La4C5Cl2 (space group C2/m); r²SCAN; compression modulus 56 GPa
Ti2MnRh2AuGa2 (space group P-4m2), on the lattice of Ti2MnRh2CuGa2; GGA-PBEsol; compression modulus 255 GPa
CsCl-type HfCo; r²SCAN; compression modulus 151 GPa
monoclinic Mo3S2Se4 (space group Cm); PET-OMat-S+D3(BJ) (machine-learned potential); compression modulus 55 GPa
orthorhombic Sr2Ca2AsS2Cl (space group Imm2); GGA-PBEsol; compression modulus 47 GPa
TaMoGa (space group I4mm); r²SCAN; compression modulus 203 GPa
cubic Zr2Ru6C (space group Fm-3m); r²SCAN; compression modulus 260 GPa
tetragonal CaAu2GaAl (space group P4/nmm); r²SCAN; compression modulus 88 GPa
rhombohedral TiRuCN (space group R-3m); PET-OMAD-S (machine-learned potential); compression modulus 259 GPa
tetragonal YFe2CoC (space group P4/mmm); GGA-PBEsol (remark: doubtful: the cell is unstable against strain in DFT); compression modulus 192 GPa
tetragonal SrCu2P (space group I-4m2); PET-OMat-S (machine-learned potential); compression modulus 64 GPa
monoclinic Cu2PdF6 (space group C2/c); r²SCAN; compression modulus 26 GPa
cubic Ca6Sb2ON (space group Fm-3m); r²SCAN; compression modulus 63 GPa
monoclinic La4PdPS2 (space group P2/m); HSE; compression modulus 75 GPa
tetragonal Ta4W2TiAl (space group P4/mmm), (1,1) superlattice; HSE; compression modulus 199 GPa
Mn3MoN4 (space group I-42m); r²SCAN; compression modulus 127 GPa
Ba2MgZn4Al3 (space group P-4m2); r²SCAN; compression modulus 48 GPa
orthorhombic NbReSi (space group Ima2); r²SCAN; compression modulus 259 GPa
tetragonal HfPd5Cu2 (space group I4/mmm); r²SCAN; compression modulus 183 GPa
trigonal GeS2 (space group P3_121); r²SCAN; compression modulus 32 GPa [lab value: GeS2 (amorphous): bulk modulus = 13.5 GPa]
triclinic Bi17W3O34 (space group P1); r2SCAN+U; compression modulus 51 GPa
orthorhombic Ca2Ni2Zn (space group Immm); r²SCAN; compression modulus 65 GPa
monoclinic Zn3Al3Sb2AsSe3 (space group Cm); PET-MAD-S 1.6 (machine-learned potential); compression modulus 54 GPa
monoclinic BaIrIn (space group C2/m); r²SCAN; compression modulus 43 GPa
cubic LiRh2Ge (space group Fm-3m); r²SCAN; compression modulus 188 GPa
tetragonal MgPdIn (space group I4mm); r²SCAN; compression modulus 89 GPa
Nb2Ni3Ga (space group P63/mmc); r²SCAN; compression modulus 201 GPa
monoclinic La3Y2ScTe6 (space group C2/m); r2SCAN+rVV10; compression modulus 64 GPa
orthorhombic HfZr5Al2 (space group Pbam); r²SCAN; compression modulus 104 GPa
rhombohedral Ba2NiZn (space group R3m); r²SCAN; compression modulus 18 GPa
cubic ScRhZnGa (space group F-43m); r²SCAN; compression modulus 139 GPa
orthorhombic Ti5In2O2 (space group Imma); GGA-PBEsol; compression modulus 126 GPa